Calculated properties

compound  symmetry  functional  result
YPdAs₂  #129  GGA-PBEsol  cell volume V 151.3 Å³; number of atoms in the cell 8; volume per atom 18.91 Å³
BiScO₃  #221  MACE-MPA-0 (machine-learned potential)  conventional cell volume 68.24 Å³; number of atoms in the cell 5; volume per atom 13.65 Å³
Cd₄HgSeTe₄  #44  GGA-PBEsol  conventional cell volume 659.8 Å³; number of formula units Z 2; volume per atom 32.99 Å³
KIrO₃  #221  r²SCAN  volume of the unit cell 59.65 Å³; number of formula units Z 1; volume per atom 11.93 Å³
YZr₂Rh₄Zn  #166  MACE-MPA-0 (machine-learned potential)  conventional cell volume (hexagonal axes, Z = 3) 417.8 Å³
ScIn₃O₆  #146  GGA-PBEsol  unit cell volume (hexagonal axes) 371.7 Å³; number of atoms in the cell 30
In₈Al₂P₆Sb₃As  #6  PET-MAD-S 1.6 (machine-learned potential)  unit-cell volume 548.4 Å³; number of formula units Z 1; volume per atom 27.42 Å³
orthorhombic HoFeO₃  -  r²SCAN  unit cell volume 221.2 Å³; number of formula units Z 4
KCuHgS₂  #119  r²SCAN  cell volume 224.2 Å³; number of formula units Z 2
NbVB₂  #109  r²SCAN  volume of the conventional unit cell 164.1 Å³; number of formula units Z 4
Ta₂NbIr  #123  PET-OMat-S (machine-learned potential)  volume of the unit cell (Z = 1) 68.46 Å³; volume per atom 17.11 Å³
NdTaN₂  #194  GGA-PBE  volume of the conventional unit cell 105.0 Å³; number of formula units Z 2